Calculated properties

| formula | space group | case | functional | remark | result |
|---|---|---|---|---|---|
| K2VBr4Cl2 | C2/m | - | r2SCAN+U+rVV10 | - | hole effective mass along b 0.79 m_0; hole effective mass along c 1.0 m_0; mh* normal to the bc plane 16 m_0 |
| CuMoO4 | Cmcm | +1.6% uniaxial strain along [100] | HLE16 | - | highest spin moment of any atom 0.494 Bohr magnetons |
| amorphous InGaZnO4 | - | P on Ga's site | hybrid DFT (HSE06) | this method failed its lab check; a learned potential made the glass; only 2 of 6 sites gave a value | std. dev. of the +2/+1 charge transition level (above VBM, over sites) 0.21 eV |
| Zr3TaCr8 | Cm | Mo_Zr defect (next to 12 Cr, 3 Ta and 1 Zr), 1 in 9 | vdW-DF-cx | - | DOS near EF (about ±0.4 eV) 0.818 states/eV per atom |
| Sc2Si3 | Fdd2 | - | DFT (r2SCAN) | - | electric field gradient (EFG) Vzz at scandium nuclei 0.70 ×10²¹ V/m²; ηQ(Sc) 0.32; abs(CQ) for Sc 3.73 MHz; highest NQR transition frequency for Sc 0.791 MHz |
| NaZr2VF11 | C2/m | - | r2SCAN+U shifted to the HSE06 gap | - | n∞ 1.52; clamped-ion dielectric permittivity ε(∞) 2.31; refractive index n (λ = 589 nm) 1.55; birefringence in the long-wavelength limit 0.068; birefringence at 589 nm 0.097; Abbe number Vd 18 |
| SrLaON | R3m | - | DFT (r2SCAN) | - | root-mean-square displacement of Sr along one axis at 298 K 0.083 Å; root-mean-square displacement of La along one axis at 298 K 0.073 Å; root-mean-square displacement of O along one axis at 298 K 0.100 Å; root-mean-square displacement of N along one axis at 298 K 0.088 Å |
| ScBr3 | R-3 | holes | r2SCAN + SOC | - | absolute Seebeck coefficient S(T = 300 K) at doping level N = 1e+18 cm⁻³ 580 μV K⁻¹; absolute Seebeck coefficient S(T = 300 K) at doping level N = 1e+19 cm⁻³ 383 μV K⁻¹; absolute Seebeck coefficient S(T = 300 K) at doping level N = 1e+20 cm⁻³ 202 μV K⁻¹; absolute Seebeck coefficient S(T = 300 K) at doping level N = 1e+21 cm⁻³ 72 μV K⁻¹ |